Calculated properties

| formula | space group | method | result |
|---|---|---|---|
| InAlSb<sub>2</sub> | Pmm2, no. 25 | PET-OMAD-S (machine-learned potential) | unit-cell volume (12 atoms) 380.7 Å³ |
| (NO<sub>2</sub>)<sub>2</sub>(S<sub>3</sub>O<sub>10</sub>) | Cc, no. 9 | r2SCAN+rVV10 | unit-cell volume 995.6 Å³; number of atoms in the cell 76; volume per atom 13.10 Å³ |
| Fe<sub>2</sub>Ru<sub>4</sub>MgGa | P4/mmm, no. 123 | MACE-MPA-0 (machine-learned potential) | unit-cell volume 109.6 Å³; number of atoms in the cell 8; volume per atom 13.69 Å³ |
| Li<sub>4</sub>CoO<sub>3</sub>(O<sub>2</sub>) | C2/m, no. 12 | r2SCAN+U | unit-cell volume (120 atoms) 948.0 Å³; volume per atom 7.900 Å³ |